First-principles data

HfNi4Au in F-43m / r2SCAN / total spin moment 0.00 μB per formula unit
tungsten trioxide in No. 129 / r2SCAN / net moment per formula unit 0.00 μB